Computed values

formula	symmetry	case	functional	result
monoclinic Cr1 Li4 Mn3 O16 P4	No. 6	-	r2SCAN+U	computed minimum direct band gap 1.93 eV
Bi2Se2S	Pnma	N on S's site, in the growth that favours it most	r2SCAN+rVV10 with HSE06 band edges	formation energy ΔEf with the Fermi level at the center of the bandgap 2.82 eV
rhombohedral Ge1 Li2 Mg3 Si1	No. 160	-	r2SCAN shifted to the HSE06 gap	computed absorption onset energy minus bandgap 0.92 eV; direct-transition absorption onset at α = 10 × 10⁴ cm⁻¹ 2.04 eV; direct optical absorption coefficient α at λ = 589 nm 11 per μm; maximum theoretical PV efficiency for a 0.5-micrometer-thick absorber (direct absorption only) 4.1 %
triclinic Li12 Mo5 O17	No. 2	-	r2SCAN+U	magnetization 0.037 T